{"compound": "Sr₁₁InP₉", "space_group": "Iba2", "method": "r2SCAN+rVV10", "mean Bader charge on strontium atoms [e]": 1.39, "mean Bader charge on indium atoms [e]": 0.58, "mean Bader charge on phosphorus atoms [e]": -1.76}
{"compound": "NiZr₂Se₄", "space_group": "C2/m", "method": "r2SCAN", "⟨V_Bader⟩(Ni) [Å3]": 11.8, "⟨V_Bader⟩(Zr) [Å3]": 13.8, "⟨V_Bader⟩(Se) [Å3]": 26.8}
{"compound": "ZrHf₂NbN₄", "space_group": "P4/mmm", "method": "PBEsol", "lowest optical phonon frequency at Γ (imaginary shown as negative) [1/cm]": 101.3}
{"compound": "Zr₂Mn₂Si₂C", "space_group": "C2/m", "method": "r2SCAN", "mean Bader charge on zirconium atoms [e]": 1.68, "mean Bader charge on manganese atoms [e]": 0.20, "mean Bader charge on silicon atoms [e]": -1.02, "mean Bader charge on carbon atoms [e]": -1.70}